First-principles data

With r²SCAN, we obtain for TlMnNpS4 [P21/m] a local magnetic moment on Mn of 3.25 μ_B and a local magnetic moment on Np of 3.29 μ_B.
Calculations on the β-tantalum oxynitride (11-1) surface (O-terminated, with N beneath) with r²SCAN yield a displacement of surface oxygen atoms away from the middle of the slab of -0.08 Å.
With r2SCAN with HSE06 band edges, we obtain for interstitial O in CaBi2O4 [C2/c] (defect formation energy minimized over growth conditions) a charge-state +2 formation energy (E_F at the VB maximum) of -1.03 eV, a charge-state 0 formation energy (E_F at the VB maximum) of 1.60 eV, a charge-state -1 formation energy (E_F at the VB maximum) of 3.36 eV and a charge-state -2 formation energy (E_F at the VB maximum) of 5.20 eV.
With r²SCAN, we obtain for Sc8Ru2Sn [Imm2] a ρλ product along the least favorable axis of 76.9 ×10⁻¹⁶ Ω m².
Calculations on Ti5Te [Cmmm] with HSE yield a minimum optical phonon frequency ω_min at the Γ point (imaginary modes negative) of 132.0 cm⁻¹.
Calculations on Zr4CrN5 [R-3m] with PBEsol+DMFT yield a maximum dynamically screened moment of a d shell in the paramagnetic state of 2.422 μ_B and a highest instantaneous on-site magnetic moment of the d electrons of 2.760 μ_B.
Calculations on Ga4TiO8 [C2/m] with r²SCAN yield a calculated minimum vertical gap between the valence and conduction bands of 3.01 eV.
With evGW0@r2SCAN, we obtain for MgZn3Si2O8 [Imm2] a calculated largest spacing between adjacent energy levels near the Fermi level of 5.190 eV and a calculated gap between the highest occupied and lowest unoccupied levels of 5.190 eV.